At the PBE level, zinc-blende ZnS [F-43m] shows a conventional cell volume of 161.4 Å³ and a number of formula units Z of 4.
According to r²SCAN+rVV10, Li2GeSe2S [Cmc21] has a conventional cell volume (Z = 4) of 535.2 Å³.
According to rSCAN, Mg5NiIn intermetallic [P4/mmm] has a conventional cell volume of 141.7 Å³ and a number of formula units Z of 1.
According to r²SCAN+U, the cobalt tin oxide CoSnO3 [R3c] has a conventional cell volume (hexagonal axes, 30 atoms) of 338.4 Å³ and a volume per atom of 11.28 Å³.
According to SG4, the strontium magnesium palladium silicide SrMgPdSi2 [I-4m2] has a conventional cell volume (Z = 2) of 192.4 Å³.
According to rigid-ion Morse (force field), the strontium zirconium titanium oxide Sr2ZrTiO6 [P4mm] (remark: doubtful) has a conventional cell volume of 132.1 Å³ and a number of formula units Z of 1.
At the r2SCAN level, the silver gold antimonide Ag7Au3Sb [P3m1] shows a conventional cell volume (Z = 1) of 209.2 Å³.
According to r2SCAN, the lanthanum tin telluride La3SnTe2 [C2/c] has a conventional cell volume (24 atoms) of 840.7 Å³.
At the PET-OMat-S+D3(BJ) (machine-learned potential) level, TiSiC2 [P3m1] shows a conventional cell volume (12 atoms) of 138.8 Å³.
At the PBE+U level, the strontium manganese vanadium oxide Sr2MnVO6 [Fm-3m] shows a conventional cell volume (40 atoms) of 478.4 Å³.
According to PBEsol, the zirconium carbide Zr2C [P42/mnm] has a conventional cell volume (6 atoms) of 100.2 Å³.
According to r²SCAN+U+rVV10, the thallium iron palladium bromide TlFe2PdBr8 [Cm] has a conventional cell volume of 725.3 Å³, a number of atoms in the cell of 24 and a volume per atom of 30.22 Å³.
According to r2SCAN, Sm18Si4As17 [R-3m] has a conventional cell volume (hexagonal axes) of 2966 Å³ and a number of formula units Z of 3.
According to PBE, the tantalum palladium germanide TaPdGe [P4/nmm] has a conventional cell volume of 103.3 Å³ and a number of atoms in the cell of 6.
At the r2SCAN level, Mn9Co4Po3 [Cmmm] shows a conventional cell volume of 593.9 Å³, a number of atoms in the cell of 32 and a volume per atom of 18.56 Å³.
At the r²SCAN+U level, the gold zirconium titanium oxide Au2ZrTiO5 [R-3m] shows a conventional cell volume (hexagonal axes, Z = 6) of 827.3 Å³.